{"formula": "MgCo₂B₂ (001) surface", "sg": "I4/mmm", "case": "terminated by Mg over B and, on the other side, terminated by B over 2 Co", "xc": "r2SCAN", "mean surface energy [J/m²]": 1.81, "mean tensile surface stress averaged over directions [N/m]": -1.7}
{"formula": "Y2IrPtSi4", "sg": "Amm2", "case": "(011) surface, ending in Y over Si and Ir and, on the other side, ending in Y over Si and Pt", "xc": "r2SCAN", "mean surface energy [J/m²]": 1.52, "mean tensile surface stress averaged over directions [N/m]": 2.1}
{"formula": "ZnSn₂O₅ (001) surface", "sg": "Cmcm", "case": "terminated by ZnO over O and, on the other side, terminated by O over SnO", "xc": "r2SCAN", "mean surface energy [J/m²]": 1.12, "empty surface states below conduction bottom [eV]": 0.27, "mean tensile surface stress averaged over directions [N/m]": 0.4}
{"formula": "Zr₃Pt₄ (10-11) surface", "sg": "R-3", "case": "terminated by Pt over Zr, Zr, Pt and Pt and, on the other side, terminated by Pt over Zr₂Pt", "xc": "r2SCAN", "mean surface energy [J/m²]": 1.88, "mean tensile surface stress averaged over directions [N/m]": 1.7}
{"formula": "eta-MgZn₂ (0001) surface", "case": "terminated by half a plane of Mg over Zn and, on the other side, terminated by half a plane of Mg over 3 Zn", "xc": "r2SCAN", "mean surface energy [J/m²]": 1.06, "mean tensile surface stress averaged over directions [N/m]": 1.5}
{"formula": "YPt₂ (111) surface", "sg": "Fd-3m", "case": "terminated by half a plane of Y over Pt and, on the other side, terminated by half a plane of Y over 3 Pt", "xc": "r2SCAN", "mean surface energy [J/m²]": 1.64, "mean tensile surface stress averaged over directions [N/m]": 0.4}
{"formula": "Mn₂CoGa (011) surface", "sg": "Imm2", "case": "terminated by half a plane of Mn over Mn and Co and, on the other side, terminated by half a plane of Mn over Ga", "xc": "r2SCAN", "mean surface energy [J/m²]": 1.91, "mean tensile surface stress averaged over directions [N/m]": 1.9}
{"formula": "Ti₃VC₃ (110) surface", "sg": "Cmcm", "case": "terminated by half a plane of TiC over TiC and, on the other side, terminated by half a plane of TiC over V", "xc": "r2SCAN", "mean surface energy [J/m²]": 2.87, "mean tensile surface stress averaged over directions [N/m]": 1.0}